Calculated properties

r²SCAN run on Ba2AlSi in Amm2, (001) surface finished: surface energy = 0.29 J/m2
r2SCAN+rVV10 run on orthorhombic ZnGaPbSb3(1 1 4) in #44 finished: surface energy = 0.59 J/m2
r²SCAN run on tetragonal LuNi4P2(2 1 1) in #136, NM calculation finished: surface energy = 1.71 J/m2
r²SCAN run on δ3-molybdenum mononitride(20-21) finished: surface energy = 2.43 J/m2
r²SCAN run on AuO in P21/c, (110) surface, 14.0 Å film finished: surface energy = 1.16 J/m2
r2SCAN+rVV10 run on triclinic Sc3Ge6SbTe12(-1 1 1) in #2 finished: surface energy = 0.43 J/m2
r²SCAN run on D024 HfPt3(20-21) in #194 finished: surface energy = 2.30 J/m2
r2SCAN+rVV10 run on CsCuUSe3 in Cmcm, (010) surface, ending in Cs over 2 Se finished: surface energy = 0.49 J/m2
r²SCAN run on orthorhombic CaMgZn(1 0 1) in #38 finished: surface energy = 0.78 J/m2
PBEsol run on orthorhombic MoOsB2(1 1 0) in #44 finished: surface energy = 2.96 J/m2
r²SCAN run on Al3VO7 in C2, (201) surface finished: surface energy = 1.27 J/m2
r2SCAN+rVV10 run on rhombohedral NaSc3S4(01-18) in #166 finished: surface energy = 0.69 J/m2
rev-vdW-DF2 run on hexagonal Mg2RuIn(0001) in #194, thickness t = 8.3 Å (remark: doubtful: it includes the strain energy of another functional's geometry) finished: surface energy = 1.05 J/m2
r2SCAN+SOC run on tetragonal MgSnBi2(1 1 0) in #122, thickness t = 14.2 Å (remark: doubtful: it includes the strain energy of another functional's geometry) finished: surface energy = 0.38 J/m2
HISS run on tetragonal Sc5ZrAu4(1 1 0) in #123, thickness t = 7.0 Å (remark: doubtful: it includes the strain energy of another functional's geometry) finished: surface energy = 1.28 J/m2
r²SCAN run on orthorhombic MnAlGe (manganese aluminum germanide) in #43, (1 1 1) surface finished: surface energy = 1.09 J/m2